Compound; Space group; System; Theory; Remark; Result
PuNi5; P6/mmm; +1% biaxial strain in the (0001) plane; mBEEF; -; computed band gap 0.0 eV
amorphous Zr0.6Ta0.4O2.2 on GaN; -; -; dielectric-dependent PBE0; a learned potential made the glass; computed insulator gap 5.487 eV
C10H12Se4; P21/c; -; r2SCAN+rVV10; -; "energy above hull 331 meV/atom; cohesive energy 4.28 eV/atom; density 2.44 g/cm³"
V2MoRu; P4/mmm, no. 123; -; DFT (PBEsol); -; lowest optical phonon at the zone centre (negative if imaginary) 147.3 cm⁻¹